In2BP3 (P3m1) by DFT-LDA -> volume of the unit cell (6 atoms) 121.4 Å³, volume per atom 20.23 Å³
CsGeBr₂I (Amm2) by DFT (PBEsol) -> volume of the unit cell (10 atoms) 359.1 Å³, volume per atom 35.91 Å³
hexagonal CdTe by DFT (PBEsol) -> volume of the unit cell (4 atoms) 135.5 Å³
Pb2HfTiO6 (P4/mmm) by DFT (PBE) -> volume of the unit cell 135.5 Å³, number of atoms in the cell 10